DFT results

formula, symmetry, case, theory, DOS within ~0.4 eV of EF [states/eV per atom]
CrSi2-type NbGe2, -, -, GGA-PBEsol, 0.356
rhombohedral Ta3Ti2V2C7, #166, "substitutional Ge impurity at the C site (next to 3 Ta and 3 Ti), 14.3% Ge substitution", r2SCAN+D3(BJ), 0.407
orthorhombic Ti4MnCr, #65, "SL with (m, n) = (1, 1)", r2SCAN meta-GGA, 1.392
monoclinic Cd3Hg3Se5Te, #12, -, MS1, 0.319